DFT results

Within GGA-PBE, Ga₃V₃N₈ (space group P6̄) is found to have a unit-cell volume of 185.5 Å³ and a number of formula units Z of 1.
Pb₇Sb₂F₂₀ (space group C2/m) was studied in r2SCAN+rVV10, where its unit-cell volume (Z = 2) equals 939.6 Å³.